{"formula": "LuLiI₂Br₂", "sg": "P2/c", "xc": "r²SCAN+rVV10", "formation energy from the elements [eV per atom]": -1.67}
{"formula": "BaLiNa₂H₅", "sg": "I4/mcm", "xc": "r²SCAN", "formation energy from the elements [eV per atom]": -0.42}
{"formula": "LaBO₃", "sg": "Pnma", "xc": "GGA-PBE", "formation energy from the elements [eV per atom]": -3.02}
{"formula": "IrTeBr", "sg": "P3̄m1", "xc": "r²SCAN+rVV10", "formation energy from the elements [eV per atom]": -0.31}
{"formula": "InScYN₃", "sg": "P3m1", "xc": "PET-OMat-S+D3(BJ) (machine-learned potential)", "formation energy from the elements [eV per atom]": -1.29}
{"formula": "LuDyS₃", "sg": "Pnma", "xc": "r²SCAN", "formation energy from the elements [eV per atom]": -2.35}
{"formula": "La₃SrSi₄", "sg": "Amm2", "xc": "GGA-PBEsol", "formation energy from the elements [eV per atom]": -0.70}
{"formula": "MoVC", "sg": "I4̄m2", "xc": "GGA-PBEsol", "formation energy from the elements [eV per atom]": -0.26}
{"formula": "antifluorite Rb2Te", "sg": "Fm-3m", "xc": "PET-OMAD-S (machine-learned potential)", "formation energy from the elements [eV per atom]": -0.98}
{"formula": "Be₁₁Ni₆Sc₂", "sg": "R3̄m", "xc": "r²SCAN", "formation energy from the elements [eV per atom]": -0.30}
{"formula": "CsMo2O2(PO4)(P2O7)", "sg": "P21", "xc": "r²SCAN+U", "formation energy from the elements [eV per atom]": -2.35}
{"formula": "ZnLi₂SiS₄", "sg": "I4̄2m", "xc": "r²SCAN", "formation energy from the elements [eV per atom]": -1.15}
{"formula": "AuCaSb", "sg": "P6₃mc", "xc": "r²SCAN+rVV10", "formation energy from the elements [eV per atom]": -0.91}
{"formula": "Bi₂V₃", "sg": "R3̄m", "xc": "PET-MAD-S 1.6 (machine-learned potential)", "formation energy from the elements [eV per atom]": 0.12}
{"formula": "Bi₃Ba₂Li", "sg": "P2₁/m", "xc": "r²SCAN+rVV10", "formation energy from the elements [eV per atom]": -0.85}
{"formula": "TaBO₄", "sg": "I4₁/a", "xc": "r²SCAN", "formation energy from the elements [eV per atom]": -2.72}
{"formula": "GaCdCl₅", "sg": "I4̄", "xc": "r²SCAN+rVV10", "formation energy from the elements [eV per atom]": -1.38}
{"formula": "Rb2CuF4", "sg": "I4/mmm", "xc": "r²SCAN", "formation energy from the elements [eV per atom]": -2.53}
{"formula": "NH₄P", "sg": "P2₁/c", "xc": "r²SCAN+D4", "formation energy from the elements [eV per atom]": -0.15}
{"formula": "La₃SbN", "sg": "Pm3̄m", "xc": "r²SCAN+rVV10", "formation energy from the elements [eV per atom]": -1.26}
{"formula": "TaSr₅KO₈", "sg": "Immm", "xc": "r²SCAN", "formation energy from the elements [eV per atom]": -2.96}
{"formula": "CdTl₂Se₂", "sg": "Ibam", "xc": "r²SCAN+rVV10", "formation energy from the elements [eV per atom]": -0.49}
{"formula": "CrCs₂Cl₆", "sg": "Fm3̄m", "xc": "r²SCAN+U", "formation energy from the elements [eV per atom]": -1.67}
{"formula": "ZrNbGaC", "sg": "P-3m1", "xc": "GGA-PBE", "formation energy from the elements [eV per atom]": -0.64}